r²SCAN+rVV10 predicts that orthorhombic Ca7Bi3N2 in No. 65 has a ⟨q_Bader⟩(Ca) of 1.37 e, a ⟨q_Bader⟩(Bi) of -1.84 e and a ⟨q_Bader⟩(N) of -2.03 e.

r²SCAN+U gives triclinic Ba4YPu3O12 in No. 2 a ⟨q_Bader⟩(Ba) of 1.58 e, a ⟨q_Bader⟩(Y) of 2.21 e, a ⟨q_Bader⟩(Pu) of 2.44 e and a ⟨q_Bader⟩(O) of -1.32 e.